ThCr2Si2-type SmIr2Si2; DFT (r2SCAN); a-axis thermal pressure coefficient at room temperature 3.8 MPa/K; ∂Pb/∂T at constant strain at room temperature 3.8 MPa/K; thermal pressure coefficient along the c axis at room temperature 3.6 MPa/K
hexagonal Ti5Ge3 (P6_3/mcm, hexagonal); DFT (r2SCAN); a-axis thermal pressure coefficient at room temperature 2.9 MPa/K; ∂Pb/∂T at constant strain at room temperature 2.9 MPa/K; thermal pressure coefficient along the c axis at room temperature 4.4 MPa/K
tetragonal TaPd (P4/nmm, tetragonal); DFT (r2SCAN); a-axis thermal pressure coefficient at room temperature 4.7 MPa/K; ∂Pb/∂T at constant strain at room temperature 4.7 MPa/K; thermal pressure coefficient along the c axis at room temperature 4.9 MPa/K
tetragonal Hf2ON2 (I4/mmm, tetragonal); DFT (r2SCAN); a-axis thermal pressure coefficient at room temperature 0.61 MPa/K; ∂Pb/∂T at constant strain at room temperature 0.61 MPa/K; thermal pressure coefficient along the c axis at room temperature -0.07 MPa/K
YNi5 (P6/mmm); DFT (r2SCAN); a-axis thermal pressure coefficient at room temperature 5.2 MPa/K; ∂Pb/∂T at constant strain at room temperature 5.2 MPa/K; thermal pressure coefficient along the c axis at room temperature 4.8 MPa/K
hexagonal SrPtSb (P-6m2, hexagonal); r2SCAN+rVV10; a-axis thermal pressure coefficient at room temperature 2.4 MPa/K; ∂Pb/∂T at constant strain at room temperature 2.4 MPa/K; thermal pressure coefficient along the c axis at room temperature 2.1 MPa/K